{"compound": "Ca-Mg-Nb compound CaMg3Nb5", "space_group": "P4/nmm", "method": "r²SCAN", "volume of the unit cell (Z = 8) [Å³]": 1545}
{"compound": "Ti3SeS", "space_group": "P4/nmm", "method": "r²SCAN+D4", "volume of the unit cell (Z = 2) [Å³]": 176.1, "volume per atom [Å³]": 17.61}
{"compound": "ScInF4", "space_group": "Cmcm", "method": "r²SCAN", "volume of the unit cell (24 atoms) [Å³]": 396.7}
{"compound": "zirconium iridium boride (ZrIr3B4)", "space_group": "P6_3/m", "method": "GGA-PBEsol", "volume of the unit cell [Å³]": 173.0, "number of atoms in the cell": 16}
{"compound": "Zn2SiTe4", "space_group": "I-42m", "method": "LAK", "volume of the unit cell (14 atoms) [Å³]": 451.0}
{"compound": "SiSSe", "space_group": "P21/c", "method": "rev-vdW-DF2", "volume of the unit cell [Å³]": 298.3, "number of formula units Z": 4}
{"compound": "Ir-Ni compound IrNi5", "space_group": "Cm", "method": "r²SCAN", "volume of the unit cell (Z = 2) [Å³]": 135.8}
{"compound": "AgOF", "space_group": "Immm", "method": "r²SCAN+rVV10", "volume of the unit cell [Å³]": 155.6, "number of atoms in the cell": 12}
{"compound": "yttrium copper antimonide (YCu3Sb3)", "space_group": "P6_3/m", "method": "r²SCAN+rVV10", "volume of the unit cell [Å³]": 277.3, "number of atoms in the cell": 14}
{"compound": "wurtzite MgS", "space_group": "P6_3mc", "method": "r²SCAN", "volume of the unit cell [Å³]": 90.29, "number of atoms in the cell": 4}
{"compound": "Bi2S2Se", "space_group": "R-3m", "method": "rVV10", "volume of the unit cell (hexagonal axes, 15 atoms) [Å³]": 418.4}
{"compound": "Zn-Cu compound Zn5Cu", "space_group": "P4/mmm", "method": "TM", "volume of the unit cell (Z = 1) [Å³]": 80.03}
{"compound": "Heusler ZrNi2In", "method": "LAK", "volume of the unit cell [Å³]": 259.9, "number of atoms in the cell": 16}
{"compound": "cobalt nickel arsenide (CoNiAs6)", "space_group": "C2/m", "method": "r²SCAN", "volume of the unit cell [Å³]": 565.1, "number of atoms in the cell": 32}
{"compound": "Rb2IrBr2F4", "space_group": "I4/mmm", "method": "r²SCAN", "volume of the unit cell [Å³]": 409.3, "number of formula units Z": 2}
{"compound": "β-Li3PO4", "method": "HSE", "volume of the unit cell (Z = 2) [Å³]": 154.1}
{"compound": "lanthanum aluminum oxide (LaAlO3)", "space_group": "P3m1", "method": "MACE-MPA-0 (machine-learned potential)", "volume of the unit cell (Z = 1) [Å³]": 69.20, "volume per atom [Å³]": 13.84}
{"compound": "Mn-Co-Zn compound Mn5CoZn4", "space_group": "P4/mmm", "method": "GGA-PBEsol", "volume of the unit cell (Z = 1) [Å³]": 124.6, "volume per atom [Å³]": 12.46}
{"compound": "strontium zirconium titanium oxide (Sr3ZrTi2O9)", "space_group": "P-3m1", "method": "MACE-MPA-0+D3(BJ) (machine-learned potential)", "volume of the unit cell (15 atoms) [Å³]": 192.3}
{"compound": "GeSiS4", "space_group": "I-4", "method": "SCAN", "volume of the unit cell (12 atoms) [Å³]": 277.3, "volume per atom [Å³]": 23.11}
{"compound": "LiBaB9O15", "space_group": "R-3c", "method": "r²SCAN+D3", "volume of the unit cell (hexagonal axes) [Å³]": 1775, "number of formula units Z": 6}
{"compound": "barium tin titanium oxide (Ba2SnTiO6)", "space_group": "Fm-3m", "method": "GGA-PBE", "volume of the unit cell [Å³]": 549.8, "number of formula units Z": 4}
{"compound": "In4BiP3", "space_group": "P-43m", "method": "GGA-PBEsol", "volume of the unit cell [Å³]": 225.5, "number of formula units Z": 1, "volume per atom [Å³]": 28.18}
{"compound": "cadmium telluride (CdTe2)", "space_group": "Pbca", "method": "r²SCAN+rVV10", "volume of the unit cell (24 atoms) [Å³]": 747.6}
{"compound": "CuSnO2", "space_group": "P4mm", "method": "DFT-LDA", "volume of the unit cell [Å³]": 58.81, "number of atoms in the cell": 4}
{"compound": "AlB2N2Sb", "space_group": "P3m1", "method": "r²SCAN", "volume of the unit cell [Å³]": 68.45, "number of formula units Z": 1}
{"compound": "sodium lithium beryllium phosphide (NaLiBe2P2)", "space_group": "P-3m1", "method": "PET-OMat-S (machine-learned potential)", "volume of the unit cell (6 atoms) [Å³]": 93.24}
{"compound": "In3GaS4", "space_group": "Cm", "method": "PBE+D3(BJ)", "volume of the unit cell [Å³]": 400.4, "number of atoms in the cell": 16, "volume per atom [Å³]": 25.03}
{"compound": "potassium oxide (K2O)", "space_group": "Pnma", "method": "r²SCAN+D4", "volume of the unit cell (12 atoms) [Å³]": 234.9}
{"compound": "Fe", "space_group": "Fm-3m", "method": "GGA-PBEsol", "remark": "doubtful", "volume of the unit cell (4 atoms) [Å³]": 39.46}
{"compound": "barium strontium scandium oxide (BaSr2Sc2O6)", "space_group": "I4/mmm", "method": "GGA-PBEsol", "volume of the unit cell [Å³]": 339.9, "number of atoms in the cell": 22}
{"compound": "Bi3SbSe6", "space_group": "R3m", "method": "rVV10", "volume of the unit cell (hexagonal axes) [Å³]": 884.4, "number of atoms in the cell": 30}